PBE0 predicts that S on N's site next to interstitial N in wurtzite AlN (space group P63mc) has a (+/0) thermodynamic transition level above the valence band edge of 1.80 eV. HSE06 gives B at an interstitial site (B<sub>i</sub>) in amorphous Zn–Sn–O (20 at.% Zn, 20 at.% Sn and 60 at.% O) (site-averaged) (remark: this method failed its lab check; a learned potential made the glass; only 2 of 6 sites gave a value) a (3+/2+) thermodynamic transition level above the valence band edge of 2.73 eV, a (3+/2+) thermodynamic transition level below the conduction band edge of -0.15 eV, a (2+/+) thermodynamic transition level above the valence band edge of 1.71 eV and a (2+/+) thermodynamic transition level below the conduction band edge of 0.88 eV. HSE06 predicts that interstitial H in rock-salt CaS (space group Fm-3m) has a (+/−) thermodynamic transition level above the valence band edge of 2.28 eV and a (+/−) thermodynamic transition level below the conduction band edge of 1.14 eV. HSE06 gives K vacancy in K2Mg2AsP (space group P4mm) (site 1a at 0 0 0) a (0/−) thermodynamic transition level above the valence band edge of 0.15 eV and a (0/−) thermodynamic transition level below the conduction band edge of 2.12 eV.